First-principles data

hybrid DFT (HSE06) run on m-hafnia, S_O–Cu_i pair (remark: S_O–Cu_i(+6) may not be converged; a level of S_O–Cu_i may be missing) finished: M_tot (q = +6) = 1 Bohr magnetons
DFT (r2SCAN) run on Hf5CuSn3 (P63/mcm, #193) finished: CIE L* = 74, CIELAB a* (+ red, − green) = -2, b* coordinate in CIELAB colour space = 1, C* = 2